When Ge1 H1 In1 Sr1 [P3m1] is calculated with HSE06, the ΔEf is -0.43 eV atom⁻¹. When Ba3 Ir1 Mg1 O6 [R-3c] is calculated with r2SCAN, the average atomic basin volume of barium from Bader analysis is 22.6 Å^3, the average atomic basin volume of magnesium from Bader analysis is 5.2 Å^3, the average atomic basin volume of iridium from Bader analysis is 12.1 Å^3 and the average atomic basin volume of oxygen from Bader analysis is 14.0 Å^3. We ran r2SCAN+rVV10 on Ca1 S6 Sr5 [C2/m] and found that its root mean square displacement (RMSD) of Sr along the crystallographic a axis at 298 K is 0.090 Å, its RMS atomic displacement (Sr, b axis, 298 K) is 0.090 Å, its square root of the c-axis mean-square displacement (MSD) of Sr at 298 K is 0.090 Å, its root mean square displacement (RMSD) of Ca along the crystallographic a axis at 298 K is 0.096 Å, its RMS atomic displacement (Ca, b axis, 298 K) is 0.096 Å and its square root of the c-axis mean-square displacement (MSD) of Ca at 298 K is 0.096 Å. We ran r2SCAN on Cu1 La1 Mg1 P2 [P3m1] and found that its E above hull is 0.0 meV per atom, its atomization energy per atom is 4.32 eV atom⁻¹ and its ρ is 4.65 g/cm³. When Bi4 Ge1 S1 Te6 [P-3m1] is calculated with BEEF-vdW, the average electron effective mass is 0.22 mₑ. We ran r2SCAN+rVV10 on Eu1 Rb1 S2 [R-3m] and found that its d(log moment)/d(log volume) is 0.12 and its bulk modulus is 40.9 GPa. We ran r2SCAN on W2Mn2Fe2GaAl [P-4m2] and found that its ⟨q_Bader⟩(W) is -0.17 e, its ⟨q_Bader⟩(Mn) is -0.14 e, its ⟨q_Bader⟩(Fe) is -0.35 e, its ⟨q_Bader⟩(Ga) is -0.07 e and its ⟨q_Bader⟩(Al) is 1.39 e. When Zn2Hg4TeSSe4 [Cm] (2 + 2 superlattice) is calculated with HSE06, the calculated band gap Eg is 0.50 eV.